A hydrogen interstitial in AgCuGa<sub>2</sub>Se<sub>4</sub> in I-4, #82 (in the growth that favours it most) was studied in r2SCAN with HSE06 band edges, where its formation energy with Fermi level in mid gap equals 1.60 eV. Within r2SCAN with HSE06 band edges, an yttrium-on-gallium antisite in Sr<sub>6</sub>Y<sub>2</sub>Ga<sub>4</sub>O<sub>15</sub> in C2, #5 (site 4c at 0.01 0.51 0.23, in the growth that favours it most) is found to have a formation energy with Fermi level in mid gap of 0.82 eV. Within r2SCAN with HSE06 band edges, a zinc interstitial in spinel ZnIn<sub>2</sub>O<sub>4</sub> in Fd-3m, #227 (in the growth that favours it most) (remark: further charges may be stable) is found to have a formation energy with Fermi level in mid gap of -1.16 eV. Te on O's site in La2O2Te in I4/mmm (in the growth that favours it most) was studied in r2SCAN with HSE06 band edges, where its formation energy with Fermi level in mid gap equals 4.73 eV. Strontium replacing rubidium in Rb<sub>2</sub>Pt(CN)<sub>4</sub> in Imma, #74 (site 4e at 0 0.25 0.72, in equilibrium with the phases into which the crystal would decompose) was studied in r2SCAN with HSE06 band edges (remark: further charges may be stable), where its formation energy with Fermi level in mid gap equals 0.06 eV. Chlorine replacing fluorine in AgC<sub>6</sub>F<sub>5</sub> in Cmcm, #63 (site 8g at 0.24 0.4 0.25, in the growth that favours it most) was studied in r2SCAN+rVV10 with HSE06 band edges (remark: further charges may be stable), where its formation energy with Fermi level in mid gap equals 0.44 eV. Within r2SCAN+rVV10 with HSE06 band edges, magnesium replacing gallium in AgGaTeSe in Cc, #9 (in the growth that favours it most) is found to have a formation energy with Fermi level in mid gap of 0.63 eV. A gallium-on-silver antisite in ordered AgGa<sub>0.5</sub>Al<sub>0.5</sub>S<sub>2</sub> in I-4, #82 (site 2a at 0 0 0, in the growth that favours it most) was studied in r2SCAN with HSE06 band edges (remark: further charges may be stable), where its formation energy with Fermi level in mid gap equals 1.34 eV. A nitrogen vacancy in C<sub>10</sub>H<sub>8</sub>Dy<sub>2</sub>N<sub>4</sub>O<sub>14</sub>S in C2/c, #15 (site 8f at 0.11 0.29 0.11, in equilibrium with the phases into which the crystal would decompose) was studied in r2SCAN+rVV10 with HSE06 band edges, where its formation energy with Fermi level in mid gap equals 3.54 eV. A silicon-on-copper antisite in CuSi<sub>2</sub>P<sub>3</sub> in Cc, #9 (in the growth that favours it most) was studied in r2SCAN with HSE06 band edges (remark: further charges may be stable), where its formation energy with Fermi level in mid gap equals 1.93 eV. Lithium replacing magnesium in ordered MgSn<sub>0.5</sub>Ge<sub>0.5</sub>P<sub>2</sub> in I-4, #82 (site 2c at 0 0.5 0.25, in the growth that favours it most) was studied in r2SCAN with HSE06 band edges, where its formation energy with Fermi level in mid gap equals 0.72 eV. Within r2SCAN with HSE06 band edges, a hydrogen interstitial in ordered ZnSe<sub>0.25</sub>S<sub>0.75</sub> in P-43m, #215 (in the growth that favours it most) is found to have a formation energy with Fermi level in mid gap of 1.93 eV. Silver replacing cadmium in CdSe in P6<sub>3</sub>mc, #186 (site 2b at 1/3 2/3 0.25, in the growth that favours it most) was studied in r2SCAN+rVV10 with HSE06 band edges (remark: further charges may be stable), where its formation energy with Fermi level in mid gap equals 0.66 eV. Within r2SCAN with HSE06 band edges, a molybdenum vacancy in LiInMo<sub>3</sub>O<sub>8</sub> in P3m1, #156 (in the growth that favours it most) is found to have a formation energy with Fermi level in mid gap of 2.09 eV. A magnesium interstitial in CaMgSe<sub>2</sub> in R-3m, #166 (in the growth that favours it most) was studied in r2SCAN with HSE06 band edges (remark: further charges may be stable), where its formation energy with Fermi level in mid gap equals 1.62 eV. Within r2SCAN with HSE06 band edges, nitrogen replacing selenium in Cu<sub>3</sub>GaAl<sub>2</sub>Se<sub>6</sub> in C2, #5 (site 4c at 0.08 0.38 0.67, in the growth that favours it most) is found to have a formation energy with Fermi level in mid gap of 2.03 eV.